DFT results

PBEsol predicts that orthorhombic CuInSiO4 (Imma, no. 74) has a unit-cell volume of 308.9 Å³ and a number of formula units Z of 4.

rev-vdW-DF2 gives rhombohedral HfZrCN (R3m, no. 160) a unit cell volume (hexagonal axes, 12 atoms) of 146.0 Å³.

PBEsol predicts that AgNbN2 (R-3m) has a cell volume V (hexagonal axes) of 157.7 Å³, a number of formula units Z of 3 and a volume per atom of 13.14 Å³.

PBE+D3(BJ) predicts that WMoSe2Te2 (P-6m2) has a volume of the unit cell of 131.3 Å³ and a number of formula units Z of 1.

r2SCAN gives monoclinic Ca4MgCdP2As2 (Cm, no. 8) a unit-cell volume of 493.5 Å³, a number of formula units Z of 2 and a volume per atom of 24.67 Å³.

r2SCAN gives orthorhombic Gd2Ni8PbGe (Immm, no. 71) a unit-cell volume (24 atoms) of 354.2 Å³ and a volume per atom of 14.76 Å³.

r²SCAN+rVV10 predicts that Zn3SbBr3 (Pm) has a cell volume V of 207.9 Å³ and a number of atoms in the cell of 7.

r²SCAN+rVV10 predicts that monoclinic NaCuCrTe3 (P2_1/m, no. 11) has a cell volume (12 atoms) of 300.8 Å³.

r2SCAN gives cubic Co7Ge (Pm-3, no. 200) a cell volume (Z = 1) of 90.24 Å³.

PET-OMat-S (machine-learned potential) predicts that orthorhombic InRuCo2C (Cmmm, no. 65) has a conventional cell volume (10 atoms) of 121.8 Å³ and a volume per atom of 12.18 Å³.

LAK gives rhombohedral Li3BiSe3 (R3c, no. 161) a unit cell volume (hexagonal axes, Z = 6) of 1011 Å³.

PBE gives Mn (Fm-3m) a unit cell volume (4 atoms) of 42.96 Å³.

rVV10 predicts that WPtSe4 (P2/m) has a unit cell volume (Z = 1) of 135.7 Å³ and a volume per atom of 22.61 Å³.

MACE-MPA-0 (machine-learned potential) gives trigonal Pd2In3 (P-3m1, no. 164) a unit cell volume (5 atoms) of 103.2 Å³.

PBEsol gives tetragonal Al6PAs5 (P-4m2, no. 115) a volume of the unit cell (12 atoms) of 269.1 Å³.

Stillinger-Weber (force field) gives ZnTe (zinc telluride) a unit cell volume (Z = 4) of 227.1 Å³ and a volume per atom of 28.39 Å³.